First-principles data

Sr2H3I in #164 by a symmetry test for piezoelectricity → largest ratio of the squared effective piezoelectric coefficient e31,f to the absolute permittivity 0.0 GPa, hydrostatic piezoelectric coefficient dh 0.0 pC/N, maximum shear-mode piezoelectric charge coefficient 0.0 pC/N, maximum thickness-shear mode (TSM) coupling k² 0.0 %